First-principles data

G0W0 with the Bethe-Salpeter equation (from r2SCAN) gives CaYMgNbO6 [#4] a computed optical energy gap from BSE on top of G0W0 of 4.84 eV, a lowest direct excitonic transition energy from G₀W₀ and the Bethe–Salpeter equation of 4.88 eV and a computed excitonic binding energy entering the optical bandgap of 1.26 eV.

G0W0 with the Bethe-Salpeter equation (from r2SCAN) predicts that Ba(BF4)F [#4] has a computed optical energy gap from BSE on top of G0W0 of 10.38 eV, a lowest direct excitonic transition energy from G₀W₀ and the Bethe–Salpeter equation of 10.38 eV and a computed excitonic binding energy entering the optical bandgap of 1.84 eV.